First-principles data

amorphous HfO₂, Hᵢ defect, mean across sites, Fermi energy at the valence band edge, with molecular H₂ as the reference state
functional: hybrid DFT (HSE06)
remark: this method failed its lab check; a learned potential made the glass; the carrier often lies away from the defect
formation energy (charge 0): 1.68 eV